[r2SCAN+rVV10] Al2Te2S (space group Cmc21): volume of the unit cell = 575.4 Å³, number of atoms in the cell = 20